DFT results

| compound | space group | theory | result |
|---|---|---|---|
| hexagonal HfNbAlC | P6_3mc | DFT (PBE) | unit cell volume 124.4 Å³; number of formula units Z 2; volume per atom 15.55 Å³ |
| trigonal LaScO3 | P3m1 | r2SCAN meta-GGA | unit cell volume (Z = 1) 69.47 Å³ |
| orthorhombic InGa2N3 | C222 | DFT (PBEsol) | unit cell volume (24 atoms) 303.4 Å³ |
| monoclinic Sr2GaIrO6 | C2/m | r2SCAN meta-GGA | unit cell volume 239.0 Å³; number of formula units Z 2; volume per atom 11.95 Å³ |